Simulation summary

We ran r2SCAN on Y3Co4 in No. 71 and found that its B_0 is 85 GPa.

When MgAl2O4 in No. 160 is calculated with r2SCAN, the B_0 is 196 GPa. In experiments on MgAl2O4 (cubic, Fd-3m), the bulk modulus is 197.9 GPa.

We ran r²SCAN+rVV10 on ordered LaSb0.25As0.75 in No. 47 and found that its B_0 is 67 GPa.

When Cu2MoSe4 in No. 121 is calculated with r²SCAN+rVV10, the B_0 is 30 GPa.